Computed values

Within r2SCAN+U+rVV10, Co₂MgCsBr₈ in P1̄ is found to have a Co 3d PDOS at E_F (states/eV/Co atom) of 0.68 and a Br 4p PDOS at E_F (states/eV/Br atom) of 0.91.

ZnMo₂Ti₃ in Cmmm was studied in DFT-r2SCAN, where its Ti 3d PDOS at E_F (states/eV/Ti atom) equals 0.84, its Mo 4d PDOS at E_F (states/eV/Mo atom) equals 0.75 and its Zn 3d PDOS at E_F (states/eV/Zn atom) equals 0.021.

Pa₂ScNiS₅ in Cmc2₁ was studied in DFT-r2SCAN, where its Ni 3d PDOS at E_F (states/eV/Ni atom) equals 0.13, its Sc 3d PDOS at E_F (states/eV/Sc atom) equals 0.47, its Pa 6d PDOS at E_F (states/eV/Pa atom) equals 0.23, its Pa 5f PDOS at E_F (states/eV/Pa atom) equals 1.49 and its S 3p PDOS at E_F (states/eV/S atom) equals 0.022.

InIr₂Ti₆ in C2/m was studied in DFT-r2SCAN, where its Ti 3d PDOS at E_F (states/eV/Ti atom) equals 0.81, its Ir 5d PDOS at E_F (states/eV/Ir atom) equals 0.27, its In 5s PDOS at E_F (states/eV/In atom) equals 0.028 and its In 5p PDOS at E_F (states/eV/In atom) equals 0.15.

Ga₅InMg₇ in Imm2 was studied in DFT-r2SCAN, where its In 5s PDOS at E_F (states/eV/In atom) equals 0.13, its In 5p PDOS at E_F (states/eV/In atom) equals 0.43, its Ga 4s PDOS at E_F (states/eV/Ga atom) equals 0.11 and its Ga 4p PDOS at E_F (states/eV/Ga atom) equals 0.40.

Within DFT-r2SCAN, Ir₂NiLa in R3̄m is found to have a La 5d PDOS at E_F (states/eV/La atom) of 0.20, a La 4f PDOS at E_F (states/eV/La atom) of 0.049, a Ni 3d PDOS at E_F (states/eV/Ni atom) of 0.59 and an Ir 5d PDOS at E_F (states/eV/Ir atom) of 0.78.

CuIr₃La₂As₄ in P4̄m2 was studied in DFT-r2SCAN, where its La 5d PDOS at E_F (states/eV/La atom) equals 0.43, its La 4f PDOS at E_F (states/eV/La atom) equals 0.10, its Ir 5d PDOS at E_F (states/eV/Ir atom) equals 0.55, its Cu 3d PDOS at E_F (states/eV/Cu atom) equals 0.14, its As 4s PDOS at E_F (states/eV/As atom) equals 0.043 and its As 4p PDOS at E_F (states/eV/As atom) equals 0.28.

Within DFT-r2SCAN, ScLa₂Si₂ in P4/mbm is found to have a La 5d PDOS at E_F (states/eV/La atom) of 0.67, a La 4f PDOS at E_F (states/eV/La atom) of 0.061, a Sc 3d PDOS at E_F (states/eV/Sc atom) of 1.02 and a Si 3p PDOS at E_F (states/eV/Si atom) of 0.16.

Within DFT-r2SCAN, GaNb₂C in R3̄m is found to have a Nb 4d PDOS at E_F (states/eV/Nb atom) of 0.65, a Ga 4s PDOS at E_F (states/eV/Ga atom) of 0.085, a Ga 4p PDOS at E_F (states/eV/Ga atom) of 0.21 and a C 2p PDOS at E_F (states/eV/C atom) of 0.11.

Pd12Ag3Au in P4/mmm was studied in DFT-r2SCAN, where its Pd 4d PDOS at E_F (states/eV/Pd atom) equals 1.20, its Ag 4d PDOS at E_F (states/eV/Ag atom) equals 0.054 and its Au 5d PDOS at E_F (states/eV/Au atom) equals 0.13.

Within DFT-r2SCAN, PtPd₆Hf in P4/mmm is found to have a Hf 5d PDOS at E_F (states/eV/Hf atom) of 0.43, a Pd 4d PDOS at E_F (states/eV/Pd atom) of 0.66 and a Pt 5d PDOS at E_F (states/eV/Pt atom) of 1.30.

Ta3WCr8 in P3m1 was studied in DFT-r2SCAN, where its Ta 5d PDOS at E_F (states/eV/Ta atom) equals 0.62, its W 5d PDOS at E_F (states/eV/W atom) equals 0.94 and its Cr 3d PDOS at E_F (states/eV/Cr atom) equals 0.96.